Computed values

disodium trititanate (P2$_{1}$/m)
functional: r2SCAN
unit-cell volume (24 atoms): 289.4 Å³

V$_{7}$As (Im$\bar{3}$m)
functional: PBEsol
unit-cell volume (Z = 2): 205.9 Å³
volume per atom: 12.87 Å³

Ru2AlSi (Fm-3m)
functional: r2SCAN
unit-cell volume (16 atoms): 202.2 Å³

AsFBr2 (Cm)
functional: HSE06+D3(BJ)
remark: doubtful: it relaxed to a cell whose proportions differ from the given one's by over 8%
unit-cell volume: 224.7 Å³
number of atoms in the cell: 8

Hf$_{2}$GeSn (R3m)
functional: r2SCAN
unit-cell volume (hexagonal axes, 12 atoms): 268.8 Å³

cobalt digermanide (Fm$\bar{3}$m)
functional: PET-OMat-S (machine-learned potential)
unit-cell volume (12 atoms): 180.7 Å³

TaBaNO$_{2}$ (P4mm)
functional: HSE06
unit-cell volume: 70.87 Å³
number of atoms in the cell: 5
volume per atom: 14.17 Å³

GaIn4AsPSb3 (Pm)
functional: r2SCAN
unit-cell volume: 613.4 Å³
number of formula units Z: 2
volume per atom: 30.67 Å³

WCs$_{4}$TeO$_{6}$ (P3)
functional: LDA
unit-cell volume: 299.7 Å³
number of atoms in the cell: 12

In$_{2}$SeS (P6$_{3}$mc)
functional: PBE+D3(BJ)
unit-cell volume: 221.3 Å³
number of formula units Z: 2

LiSbS$_{2}$ (Pnma)
functional: HSE06
unit-cell volume (Z = 4): 354.9 Å³

Zn$_{4}$CuRh (C2/m)
functional: BEEF-vdW
unit-cell volume (Z = 2): 169.7 Å³